DFT results

Formula & Symmetry & Method & Energy of formation [eV/atom] \\
\hline
NiNb$_2$O$_6$ & P321 & r2SCAN+U & -2.6 \\